Computed values

trigonal HgTl2O2 (space group #164)
functional: HSE06 hybrid DFT
theoretical band gap: 2.1 eV

tetragonal Cu2Ca3N3 (space group #139)
functional: DFT (PBE)
V/N: 16 Å³/atom

double perovskite ReBa2LiO6 (space group #225)
functional: DFT (PBE)
net spin moment: 0.0 μB per atom

rhombohedral InBPSb (space group #160)
functional: HSE06@PBE
theoretical band gap: 1.0 eV

cubic InNdLi2 (space group #225)
functional: DFT (PBE)
remark: not the ground state
net spin moment: 0.9 μB per atom

trigonal Cu2YbLiP2 (space group #164)
functional: r2SCAN meta-GGA
net spin moment: 0.0 μB per atom

K3NbS4 (space group R3m)
functional: r2SCAN meta-GGA
theoretical band gap: 2.5 eV

BaSrO2 (space group Pmmn)
functional: r2SCAN, averaged at 300 K
direction-averaged hole mass: 1.03 m₀

B20 PtAl (space group P213)
functional: isotropic Eliashberg theory in PBEsol
T_c (isotropic Migdal–Eliashberg): 0.0 K

triclinic Zr7Y3Si8 (space group #1)
functional: r2SCAN meta-GGA
mass density: 5.27 g/cm^3
energy above the lowest-energy combination of other phases: 7 meV atom⁻¹
cohesive energy of the solid: 5.91 eV atom⁻¹
density of states at the Fermi energy: 0.61 per eV per atom

GeSiC2 (space group P-4m2), -1% uniaxial strain along [001]
functional: revPBE+D3(BJ)
harmonic average of the effective mass of holes over crystal directions: 0.429 m₀

monoclinic Nb5N7 (space group #12)
functional: r2SCAN meta-GGA
ΔH_f: -1.1 eV atom⁻¹